Simulation summary

At the r²SCAN level, tetragonal Mg₃La₄Ge in #123 shows a unit-cell volume of 240.9 Å³, a number of formula units Z of 1 and a volume per atom of 30.11 Å³.
At the PBE+U level, monoclinic AgTl₂CoF₆ in #12 shows a unit-cell volume of 321.2 Å³ and a number of formula units Z of 2.
According to r²SCAN, SnC6P2H18Cl4 in P21/c has a unit-cell volume (Z = 2) of 773.8 Å³ and a volume per atom of 12.48 Å³.
At the GGA-PBEsol level, cubic magnesium fluorosilicate in #225 shows a unit-cell volume (32 atoms) of 397.0 Å³.
According to EAM (force field), cubic MoCo₂ in #227 has a unit-cell volume (Z = 8) of 313.0 Å³.
At the GGA-PBEsol level, tetragonal Ba₂LuO₃F in #129 shows a unit-cell volume (14 atoms) of 245.8 Å³.
According to r²SCAN+rVV10, monoclinic PrSb₃S₆ in #11 has a unit-cell volume of 506.0 Å³ and a number of formula units Z of 2.
At the GGA-PBEsol level, ZrNiCuAl in P-3m1 shows a unit-cell volume of 117.2 Å³ and a number of formula units Z of 2.
According to PBE+D3(BJ), trigonal AuInO₂ in #156 has a unit-cell volume of 65.90 Å³ and a number of atoms in the cell of 4.
According to r²SCAN+rVV10, CsAg2Te2 in I4/mmm has a unit-cell volume of 316.3 Å³ and a number of formula units Z of 2.
At the r²SCAN+rVV10 level, monoclinic K₂BaSnS₄ in #8 shows a unit-cell volume (Z = 2) of 440.8 Å³.
At the r²SCAN level, tetragonal YIn₄N₅ in #119 shows a unit-cell volume (Z = 2) of 322.3 Å³.
At the rigid-ion Morse (force field) level, Ba3Zr2TiO9 in P4/mmm shows a unit-cell volume (Z = 1) of 212.5 Å³.
At the r²SCAN level, orthorhombic V₅Ge in #65 shows a unit-cell volume (12 atoms) of 160.7 Å³.
At the MACE-MPA-0 (machine-learned potential) level, fcc elemental silver shows a unit-cell volume of 72.07 Å³ and a number of atoms in the cell of 4.
At the GGA-PBEsol level, orthorhombic Sb₂Ga₃As₅ in #44 shows a unit-cell volume (Z = 2) of 530.9 Å³ and a volume per atom of 26.55 Å³.
At the GGA-PBE level, tetragonal Ti₂Ni₃Sn₂ in #115 shows a unit-cell volume (7 atoms) of 110.5 Å³.
At the BEEF-vdW level, AgSc2In in P4/mmm shows a unit-cell volume of 87.70 Å³ and a number of formula units Z of 1.
According to GGA-PBE, orthorhombic TaW₂Ti in #47 has a unit-cell volume of 66.37 Å³, a number of atoms in the cell of 4 and a volume per atom of 16.59 Å³.
At the SCAN level, cubic nickel disilicide in #225 shows a unit-cell volume (Z = 4) of 155.9 Å³.
At the r²SCAN level, Ti7Bi3 in C2/m shows a unit-cell volume of 389.2 Å³, a number of atoms in the cell of 20 and a volume per atom of 19.46 Å³.
According to r²SCAN+rVV10, Pt2Mo-type MoNi₂ in #71 has a unit-cell volume (6 atoms) of 71.47 Å³.
According to GGA-PBEsol, rhombohedral Ga₃AlSb₄ in #160 has a unit-cell volume (hexagonal axes) of 690.7 Å³ and a number of formula units Z of 3.
According to GGA-PBEsol, Mg6SeO5 in P31m has a unit-cell volume (12 atoms) of 162.8 Å³ and a volume per atom of 13.57 Å³.
According to r²SCAN+U, hexagonal Ba₂NiNbO₆ in #186 has a unit-cell volume of 534.8 Å³ and a number of formula units Z of 4.
At the r²SCAN level, ZrCoGe in P4/nmm shows a unit-cell volume of 93.50 Å³ and a number of atoms in the cell of 6.
At the r²SCAN level, BaSc3N in Pm-3m shows a unit-cell volume (5 atoms) of 106.0 Å³.
At the GGA-PBE level, tetragonal thulium nickel borocarbide in #139 shows a unit-cell volume of 129.6 Å³, a number of formula units Z of 2 and a volume per atom of 10.80 Å³.
At the GGA-PBEsol level, orthorhombic FeTe₅ in #65 shows a unit-cell volume (Z = 2) of 330.2 Å³.
At the LDA level, GeSb2S4 in R3m shows a unit-cell volume (hexagonal axes, 21 atoms) of 453.2 Å³ and a volume per atom of 21.58 Å³.
According to TM, orthorhombic Cs₂PtI₂Br₂ in #25 has a unit-cell volume of 312.0 Å³ and a number of atoms in the cell of 7.
At the r²SCAN level, monoclinic Pb₄Se₅S₃ in #8 shows a unit-cell volume of 684.4 Å³, a number of formula units Z of 2 and a volume per atom of 28.52 Å³.